First-principles data

As2 O6 Zn3 (space group Pbam) by r²SCAN -> hydrostatic bulk modulus 47.1 GPa
Sr4InSi (space group C2/c) by r²SCAN -> hydrostatic bulk modulus 19.2 GPa
Co1 La2 N1 (space group Immm) by r2SCAN+rVV10 -> hydrostatic bulk modulus 48.8 GPa
Ag1 Cs1 O1 (space group I4/mmm) by r2SCAN+rVV10 -> hydrostatic bulk modulus 26.5 GPa
B2 Er1 Fe2 (space group I4/mmm) by r²SCAN -> hydrostatic bulk modulus 162 GPa
Cr4 Pt1 W1 (space group F-43m) by r²SCAN -> hydrostatic bulk modulus 192 GPa
Ga2Ti2O7 (space group P21/c) by r²SCAN -> hydrostatic bulk modulus 73.1 GPa
Ba3SnRuO7 (space group I4mm) by r²SCAN -> hydrostatic bulk modulus 127 GPa
Co1 La2 Si1 (space group R3m) by r2SCAN+rVV10 -> hydrostatic bulk modulus 23.4 GPa
F6 Hf1 In2 (space group P-3m1) by r2SCAN+rVV10 -> hydrostatic bulk modulus 16.6 GPa
C16H20N10O8Zn (space group P-1) by r2SCAN+rVV10 -> hydrostatic bulk modulus 12.9 GPa
Au1 Ga1 La2 (space group Amm2) by r²SCAN -> hydrostatic bulk modulus 56.7 GPa
Ga1 O12 P3 Zr2 (space group R-3c) by r²SCAN -> hydrostatic bulk modulus 121 GPa
Ba2 O4 Pd1 (space group I4/mmm) by r²SCAN -> hydrostatic bulk modulus 107 GPa
Ga3 Sc5 (space group C2/m) by r²SCAN -> hydrostatic bulk modulus 74.8 GPa
orthorhombic In2Mo3O12 by r²SCAN -> hydrostatic bulk modulus 27.1 GPa